Simulation summary

## PdThOTe(102) surface (P4/nmm, No. 129)
r²SCAN results
surface energy: 0.7 J/m²

## WTe2S2O15 (Cc), (100) surface
r²SCAN+D4 results
surface energy: 0.1 J/m²

## Ag2HgSiTeSe3 (Cm), (001) surface
r²SCAN+rVV10 results
remark: may be polar
surface energy: 0.8 J/m²

## ordered In0.8Ga0.2N(010) surface (Pna2_1, No. 33)
r²SCAN+rVV10 results
surface energy: 1.8 J/m²

## K16Hg5Te8(100) surface (P4/mmm, No. 123)
r²SCAN results
surface energy: 0.2 J/m²

## NbCo2B(001) surface (P2_1/c, No. 14), outermost layer Nb, subsurface B
r²SCAN results
surface energy: 3.5 J/m²

## Cu2NiTeO6(111) surface (I2_12_12_1, No. 24)
r²SCAN+U results
remark: may be polar
surface energy: 1.0 J/m²

## SnB4O7 (Pmn21), (100) surface, ending in half a plane of SnO over B
r²SCAN results
surface energy: 0.7 J/m²

## Ca7TiIr16O48(10-2) surface (C2/m, No. 12)
r²SCAN results
surface energy: 1.0 J/m²

## Ga2Al4O9(0001) surface (P-3c1, No. 165)
r²SCAN results
surface energy: 1.5 J/m²

## Sr3Ga2P4(101) surface (C2/c, No. 15)
r²SCAN+rVV10 results
surface energy: 0.6 J/m²

## Ag2SnSeS2(011) surface (Imm2, No. 44)
r²SCAN+rVV10 results
surface energy: 0.4 J/m²

## Y5Ru4Ga(110) surface (P4/mmm, No. 123), 9.6 Å film
HSE results
remark: doubtful: it includes the strain energy of another functional's geometry
surface energy: 1.6 J/m²

## silver fluoroborate(001) surface (Pnma, No. 62), outermost layer F, subsurface F and Ag
r²SCAN results
surface energy: 0.2 J/m²

## Ni3CuSn3(010) surface (Cm, No. 8), 4.0 Å film
GGA-PBEsol results
surface energy: 1.2 J/m²

## orthorhombic barium digermanide(100) surface
r²SCAN results
surface energy: 0.5 J/m²

## CdIr3O8 (Cmmm), (310) surface
r²SCAN results
surface energy: 1.2 J/m²

## Sc3Rh4Zn (R-3m), (01-18) surface
r²SCAN results
surface energy: 1.9 J/m²

## TlDyP2Se6 (P21), (102) surface
r²SCAN+rVV10 results
surface energy: 0.4 J/m²

## WMo2(010) surface (Fmmm, No. 69), outermost layer WMo2, subsurface WMo2
r²SCAN results
surface energy: 3.2 J/m²

## Zr3Bi2N2(0001) surface (R-3m, No. 166)
r²SCAN results
surface energy: 0.1 J/m²

## Zr5Sn3B(11-20) surface (P6_3/mcm, No. 193), outermost layer Zr, subsurface 2 Sn
r²SCAN results
surface energy: 1.6 J/m²

## BiNiTeO6 (P-31c), (10-12) surface, ending in 2 O over 2 O and NiTe
r²SCAN results
surface energy: 0.8 J/m²

## Nb4Mn6NiBe(11-20) surface (P-3m1, No. 164), no spin
GGA-PBEsol results
surface energy: 3.3 J/m²